First-principles data

With r²SCAN, we obtain for ScGe3 (space group Pm-3m, No. 221) a conventional cell volume of 72.20 Å³ and a number of atoms in the cell of 4.
With PBEsol, we obtain for AgCdTi4 (space group P4/mmm, No. 123) a conventional cell volume (Z = 1) of 102.7 Å³.
Calculations on FeTa3P6O24 (space group R3, No. 146) with r2SCAN+U yield a conventional cell volume (hexagonal axes, 102 atoms) of 1437 Å³ and a volume per atom of 14.09 Å³.
With r2SCAN+D3(BJ), we obtain for ZrGe2S3Se3 (space group Cm) a conventional cell volume of 406.9 Å³, a number of formula units Z of 2 and a volume per atom of 22.61 Å³.